## Y(0001) on TiSi₂(001) (C54 type)
r2SCAN+rVV10 results
vertical distance across the interface: 2.00 Å

## Ta(110) on β-YF3-type YF₃(010)
r2SCAN+rVV10 results
vertical distance across the interface: 2.27 Å

## Hf(0001) on HfO₂(001) (baddeleyite type)
r2SCAN+rVV10 results
vertical distance across the interface: 1.01 Å

## Cd(0001) on Si-terminated X1 oxyorthosilicate-type La₂SiO₅(010)
r2SCAN+rVV10 results
vertical distance across the interface: 2.33 Å

## Tl(0001) on TiO2(110) (rutile structure)
r2SCAN+rVV10 results
vertical distance across the interface: 2.19 Å

## Sb(0001) on orthorhombic perovskite-type LaScO₃(100)
r2SCAN+rVV10 results
vertical distance across the interface: 2.59 Å

## Cu₃Au(111) on antifluorite-type Na₂O(110)
r2SCAN+rVV10 results
vertical distance across the interface: 2.22 Å

## Co(0001) on Si₃N₄(0001) (α-silicon nitride type)
r2SCAN+rVV10 results
vertical distance across the interface: 1.55 Å